Calculated properties

r2SCAN+rVV10 with dielectric-dependent hybrid r2SCAN band edges run on InN(10-10) (P6_3mc)/Ge(111) (Fd-3m) heterojunction (remark: this method missed its lab check) finished: conduction offset (film less substrate) = -1.06 eV
r²SCAN run on Ti5Pt6Al (Cmmm) finished: magnetic moment = 0.06 μB/atom
PBEsol run on Ba6MgLi (I4/mmm) finished: formation energy = 0.01 eV/atom
r²SCAN run on Y3Mg3IrCuGa (P-6) finished: states at the Fermi level = 0.75 per eV per atom
HSE06 + spin-orbit coupling run on Mg2Al2S5 (P-3m1), holes finished: Seebeck coefficient at 600 K (doping 1e+18 per cm³) = 696 μV/K, Seebeck coefficient at 600 K (doping 1e+19 per cm³) = 498 μV/K, Seebeck coefficient at 600 K (doping 1e+20 per cm³) = 301 μV/K, Seebeck coefficient at 600 K (doping 1e+21 per cm³) = 104 μV/K
r2SCAN+rVV10 run on Ba2Rh2Sb (C2/c) finished: states at Fermi level with spin-orbit coupling = 0.20 per eV per atom
r2SCAN+rVV10 run on CsAg3Cl4 (Cmmm) finished: energy above hull = 130 meV/atom, cohesive energy = 2.91 eV/atom, density = 4.40 g/cm³
r²SCAN run on MnB (Cmcm), at 300 K finished: frequency below which heat is carried (50%) = 163 cm-1, frequency below which heat is carried (90%) = 236 cm-1
HSE06 run on Al3N2As (P6_3mc), substitutional magnesium on the aluminum site (Mg_Al) (next to 4 N), 1 in 24 finished: substitution energy = -0.86 eV
r²SCAN run on CoRuIr4 (Cmc2_1) finished: sizes of spin moments (with spin-orbit coupling, Co) = 1.84 μB, sizes of spin moments (with spin-orbit coupling, Ru) = 0.18 μB
r2SCAN+rVV10 run on C17H14ClFN2O (P-1) finished: hole mass (at 11° from the normal to the ab plane) = 5.8 m_e
r²SCAN run on SrO3 (Aea2) finished: mean Bader basin volume (Sr) = 16.9 Å³, mean Bader basin volume (O) = 13.4 Å³
r2SCAN+U+rVV10 run on Rb3Mn2Cl7(0 0 1) (I4/mmm), terminated by Cl over Rb, from the bulk band edges finished: surface ionization energy = 5.78 eV
r²SCAN run on CaAu2Ge2 (I4/mmm) finished: reflectance (450 nm) = 54 %, reflectance (550 nm) = 45 %, reflectance (633 nm) = 40 %, reflectance (650 nm) = 40 %
r2SCAN+rVV10 run on C3H3F3NNaO3S (Pnma) finished: electron mass (along c) = 3.3 m_e, electron mass (along b) = 5.7 m_e, electron mass (along a) = 6.7 m_e
r²SCAN run on Ti4Pd4Zn (I4/mmm) finished: interband ε2 (0.5 eV) = 65, interband ε2 (0.75 eV) = 59, interband ε2 (1 eV) = 47, interband ε2 (1.25 eV) = 31, interband ε2 (1.5 eV) = 24, interband ε2 (2 eV) = 23